crystal; space group; method; remark; magnetic moment per formula unit [μB]
HfTi2Ge3F18; P-1; r2SCAN; -; 0.00
orthorhombic BaFe2Se3; Pnma; LAK; in its own antiferromagnetic order; 0.00
monoclinic C2H4B7N7; Pm; r2SCAN+rVV10; -; 0.00
trigonal DyZr2N3; P-3m1; PBEsol; another spin order may be lower; 4.68
tetragonal Mo2Ag2CoAl3; P4mm; PBEsol; another spin order may be lower; 1.98
orthorhombic Li2(N3)Cl; Pmn21; PBE; -; 0.00
trigonal ZrVI6; P-31m; LDA; other calculations of this phase find no net moment; 2.51
LiSnF3; R3m; HSE06+D3; -; 0.00